Calculated properties

We ran PET-MAD-S 1.6 (machine-learned potential) on diamond-cubic Ge (Fd-3m) and found that its unit cell volume (8 atoms) is 184.1 Å³.
We ran PET-MAD-S 1.6 (machine-learned potential) on Pt2Sb2Sr (P4/nmm) and found that its unit cell volume is 233.6 Å³ and its number of formula units Z is 2.
We ran r2SCAN+SOC on Zr3BN (R-3) and found that its unit cell volume (hexagonal axes, Z = 6) is 472.2 Å³.
When magnesium gallate (R3m) is calculated with DFT (r2SCAN), the unit cell volume (hexagonal axes, 42 atoms) is 430.1 Å³ and the volume per atom is 10.24 Å³.
We ran DFT (r2SCAN) on Au2InPt (I-4m2) and found that its unit cell volume (Z = 2) is 140.0 Å³.
We ran DFT (PBEsol) on NbV4Fe5 (P4/mmm) and found that its unit cell volume (Z = 1) is 118.3 Å³.
When ordered Mg0.25Zn0.75S (P3m1) is calculated with DFT (LDA), the unit cell volume (8 atoms) is 156.5 Å³.
We ran hybrid DFT (HSE06) on lithium orthosilicate (Cmcm) and found that its unit cell volume (Z = 4) is 321.1 Å³.
When Sr3Mo2Al3 (Cmcm) is calculated with DFT (r2SCAN), the unit cell volume is 4904 Å³, the number of formula units Z is 20 and the volume per atom is 30.65 Å³.
When MgTi2Mo (P4/mmm) is calculated with SevenNet-0 (machine-learned potential) (remark: doubtful: it relaxed to a cell whose proportions differ from the given one's by over 8%), the unit cell volume (Z = 1) is 72.32 Å³.
We ran rigid-ion Morse (force field) on BaCaO12Sn2Sr2Ti2 (R3m) and found that its unit cell volume (hexagonal axes) is 767.2 Å³ and its number of formula units Z is 3.
When L21 Cu2GaSc is calculated with r2SCAN+SOC, the unit cell volume is 230.5 Å³ and the number of formula units Z is 4.
We ran PET-OMAD-S (machine-learned potential) on Zr2TiCN2 (P3m1) and found that its unit cell volume is 67.43 Å³ and its number of atoms in the cell is 6.
We ran DFT (PBEsol) on Al2As2InN (P1) and found that its unit cell volume is 115.4 Å³ and its number of formula units Z is 1.
We ran rev-vdW-DF2 on tellurium (C2/m) and found that its unit cell volume (6 atoms) is 193.5 Å³.
When Al2Nb3W3 (Pmm2) is calculated with DFT (LDA), the unit cell volume is 126.0 Å³ and the number of atoms in the cell is 8.
We ran PET-OMAD-S (machine-learned potential) on Hg2PdPt (C2/m) and found that its unit cell volume is 139.1 Å³ and its number of atoms in the cell is 8.
We ran BEEF-vdW on Al4RhZn (I41/amd) and found that its unit cell volume (Z = 4) is 420.2 Å³.
We ran DFT (r2SCAN) on MnGe2 (I4/mcm) and found that its unit cell volume is 182.2 Å³ and its number of atoms in the cell is 12.
When CrN6Ti3V2 (C2/m) is calculated with hybrid DFT (HSE06), the unit cell volume (Z = 2) is 220.7 Å³.
We ran DFT (PBEsol) on HfO6Sr2Zr (P4/mmm) and found that its unit cell volume is 139.7 Å³, its number of formula units Z is 1 and its volume per atom is 13.97 Å³.
When ReAlSn (I4mm) is calculated with r2SCANh, the unit cell volume (6 atoms) is 97.20 Å³ and the volume per atom is 16.20 Å³.
We ran DFT (PBEsol) on AuPtY2 (Amm2) and found that its unit cell volume (Z = 2) is 178.0 Å³.
We ran PET-OMat-S (machine-learned potential) on Al8Ni4Y (I4/mmm) and found that its unit cell volume (26 atoms) is 374.7 Å³ and its volume per atom is 14.41 Å³.